Simulation summary

Formula & Space group & Method & Result \\
\hline
LiAgCo2F8 & Cmmm & r²SCAN+U & cell volume V (24 atoms) 291.4 Å³; volume per atom 12.14 Å³ \\
BaTiN2 & P4/nmm & PBEsol & volume of the conventional unit cell 125.0 Å³; number of atoms in the cell 8 \\
ReSbO6 & P21/m, monoclinic & r²SCAN & volume of the conventional unit cell (Z = 2) 196.8 Å³ \\
CuZrP & P-62m, hexagonal & SevenNet-l3i5 (machine-learned potential) & unit-cell volume (9 atoms) 136.5 Å³; volume per atom 15.16 Å³ \\
Al2Ca3P4 & C2/c, monoclinic & PET-OMat-S (machine-learned potential) & unit cell volume (Z = 4) 808.9 Å³; volume per atom 22.47 Å³ \\
Au3PtCs4 & P2/m, monoclinic & r²SCAN+rVV10 & cell volume 300.2 Å³; number of atoms in the cell 8 \\
Ga4NP3 & P3m1, trigonal & PET-OMat-S (machine-learned potential) & volume of the unit cell (Z = 1) 148.5 Å³ \\
RbZnP & P63/mmc & r²SCANh & cell volume 156.7 Å³; number of atoms in the cell 6 \\
TiHf2O6 & P42/mnm, tetragonal & r²SCAN+D3(BJ) & volume of the conventional unit cell (Z = 2) 211.3 Å³ \\
GaTaF6 & Fm-3m, cubic & SevenNet-l3i5 (machine-learned potential) & unit cell volume 736.4 Å³; number of formula units Z 4 \\
Bi4OSe2 & R-3m, rhombohedral & r²SCAN+rVV10 & unit-cell volume (hexagonal axes) 572.9 Å³; number of formula units Z 3 \\
PdLi2 & P6/mmm, hexagonal & r²SCAN & unit cell volume (Z = 1) 41.74 Å³; volume per atom 13.91 Å³ \\
CrS & C2/c & SCAN & volume of the unit cell 134.1 Å³; number of atoms in the cell 8; volume per atom 16.76 Å³ \\
VTiSi2 & Pmmm, orthorhombic & PW91 & volume of the conventional unit cell (4 atoms) 55.35 Å³; volume per atom 13.84 Å³ \\
Cd2PbSeTe2 & I4/mmm, tetragonal & MACE-MPA-0 (machine-learned potential) & cell volume (Z = 2) 351.6 Å³; volume per atom 29.30 Å³ \\
CuTaHfGe3Se & P4/nmm, tetragonal & r²SCAN & unit cell volume (14 atoms) 233.4 Å³ \\
HgCd2S2Te & P3m1, trigonal & LDA & unit cell volume 162.1 Å³; number of atoms in the cell 6 \\
Ag3Eu & Fm-3m, cubic & PET-OMat-S (machine-learned potential) & volume of the conventional unit cell (16 atoms) 363.2 Å³; volume per atom 22.70 Å³ \\
Ni2Co4Fe3Si3 & P-3m1, trigonal & PBE & unit cell volume (Z = 1) 133.8 Å³; volume per atom 11.15 Å³ \\
UB6O12 & R-3, rhombohedral & r²SCAN & volume of the conventional unit cell (hexagonal axes) 958.2 Å³; number of formula units Z 3 \\
LaCaS2 & P4/mmm, tetragonal & PBEsol & unit cell volume 94.27 Å³; number of atoms in the cell 4; volume per atom 23.57 Å³ \\
ZrIn2MgN4 & Pmn21, orthorhombic & r²SCAN & cell volume V (16 atoms) 237.4 Å³ \\
Ru2BaB2 & I4/mmm, tetragonal & r²SCAN & volume of the unit cell (Z = 2) 180.8 Å³ \\
aluminium antimonide & - & PBEsol & volume of the conventional unit cell (8 atoms) 233.2 Å³ \\